Simulation summary

Compound  Symmetry  Case  Method  Remark  Result
PrVO4  I41/amd  at 600 K  DFT (r2SCAN)  -  frequency below which heat is carried in 100 nm grains (50%) 70 cm-1; frequency below which heat is carried in 100 nm grains (90%) 257 cm-1
DyPt₈P₂  C2/m  -  DFT (r2SCAN)  -  nearest neighbours (Pt–P) 2.21 Å; nearest neighbours (Dy–Pt) 3.00 Å
D023 MnPd₃  I4/mmm  -  DFT (r2SCAN)  -  electrons per atom (filled shells, Mn 3d) 5.4; band centre from the Fermi level (filled shells, Mn 3d) -2.96 eV; electrons per atom (filled shells, Pd 4d) 9.4; band centre from the Fermi level (filled shells, Pd 4d) -2.67 eV
Cs₂RbMgBr₅  Immm  -  r²SCAN+rVV10  -  energy above hull 51 meV/atom; cohesive energy 3.20 eV/atom; density 3.79 g/cm³
ScN(100) [Fm3̄m]/AlN(101̄0) [P6₃mc] junction  -  -  r²SCAN+rVV10  -  work of separation 1.81 J/m²; shortest distance across 1.98 Å; interface dipole -0.70 eV
Mn3O5F  P-1  -  r²SCAN+U  -  field gradient Vzz (F) 10.5 ×10²¹ V/m²; field gradient's asymmetry (F) 0.93
La3AlGe  Fmmm  (001) surface  DFT (r2SCAN)  -  surface energy 0.92 J/m²
aluminum hafnium magnesium oxide glass (Al₀.₆₂Hf₀.₂₄Mg₀.₁₄O₁.₅₅)  -  -  r²SCAN+rVV10  a learned potential made the glass  harmonic heat capacity (100 K) 0.163 J/(g K); harmonic heat capacity (150 K) 0.271 J/(g K); harmonic heat capacity (200 K) 0.365 J/(g K); harmonic heat capacity (250 K) 0.439 J/(g K); harmonic heat capacity (300 K) 0.497 J/(g K); harmonic heat capacity (400 K) 0.574 J/(g K)
ZnGa₁₂Al₆  R3̄  -  DFT (r2SCAN)  -  mean Bader charge (Zn) -0.27 e; mean Bader charge (Ga) -0.31 e; mean Bader charge (Al) 0.67 e
ScZnGa₂  Cmcm  -  DFT (r2SCAN)  -  interband ε2 (3 eV) 24; interband ε2 (5 eV) 8.6
MgB₂(0001) [P6/mmm]/Zr₂Ni(110) [I4/mcm] junction  -  -  r²SCAN+rVV10  -  work of separation 7.04 J/m²; shortest distance across 2.46 Å; contact potential 2.50 eV
Ca6NbO8  Fm-3m  -  PBEsol+U  -  strongest infrared line 292 cm-1; strongest infrared line's intensity 5873 km/mol; total infrared intensity 10887 km/mol; highest polar longitudinal frequency 583 cm-1